Simulation summary

With r2SCANh, of the electrons alone, at long wavelengths, we obtain for TlBaTiTaO6 (R3m) a birefringence Δn of 0.100 and a refractive index of 2.328. Calculations on IrBiO₄ (C2/c) with r2SCAN yield a bulk modulus B_0 of 109 GPa. Calculations on Cu₃Ir₂Pt (P6̄m2) (+0.75% biaxial strain in the (0001) plane) with r2SCAN yield a lattice strain Δd/d_0 of the (0001) planes of -0.622 %. Calculations on Ti2Ga3Al (Cmmm) with r2SCAN yield a L* (CIELAB colour) of 78, an a* of -3, a CIE 1976 b* coordinate of 3 and a CIELAB chroma C* of 4. Calculations on KNaHgTe2 (I-4m2) with PBEsol (remark: without LO-TO splitting) yield a highest optical phonon frequency at Γ of 200 1/cm. Calculations on YPt2Al (P63/mmc) with PET-OMat-S (machine-learned potential) yield a shear modulus (VRH average) of 49.54 GPa, an E_Hill of 131.3 GPa, a single-crystal elastic constant C11 of 203.7 GPa, a single-crystal elastic constant C12 of 114.3 GPa, a single-crystal elastic constant C13 of 78.90 GPa and a single-crystal elastic constant C33 of 185.1 GPa. Calculations on GaGeSbSe (P3m1) with r2SCAN+rVV10 shifted to the HSE06 gap yield a n(E ⊥ c) at 589 nm of 4.01 and a refractive index n in the crystallographic c direction at λ = 589 nm of 3.99. Calculations on AlGa₃N₄ (P4̄3m) (+1.6% biaxial strain in the (001) plane) with PET-OMat-S (machine-learned potential) yield an E(ε) − E(0) of 4.726 meV per atom and an average in-plane stress (σ_xx + σ_yy)/2 (tensile > 0) of 4.065 GPa. Calculations on NpNaBr₄ (Imma) with r2SCAN+rVV10 yield a shortest Np–Br distance of 2.85 Å and a shortest Na–Br distance of 2.89 Å. Calculations on CuGa2AsSe2 (I-4m2) with MS2 yield an enthalpy of formation of -0.4 eV per atom. With r2SCAN+rVV10, we obtain for C₁₈H₁₈O₄S₂ (C2) a mean C Bader volume of 9.7 Å^3, a mean H Bader volume of 6.2 Å^3, a mean O Bader volume of 15.2 Å^3 and a mean S Bader volume of 24.4 Å^3. Calculations on a (112̄0)-oriented surface of Pd₆Ba₂GeAs (R3̄m) (13.3 Å film) with optPBE-vdW (remark: doubtful: it includes the strain energy of another functional's geometry) yield a surface formation energy of 0.9 J/m².